First-principles data

ScIn3O6 [R3, rhombohedral] was studied in SevenNet-0 (machine-learned potential), where its volume of the conventional unit cell (hexagonal axes) equals 389.2 Å³ and its number of atoms in the cell equals 30. Al4C2Si [R3m, rhombohedral] was studied in PET-MAD-S 1.6 (machine-learned potential) (remark: doubtful: it relaxed to a cell whose proportions differ from the given one's by over 8%), where its volume of the conventional unit cell (hexagonal axes, 21 atoms) equals 287.6 Å³.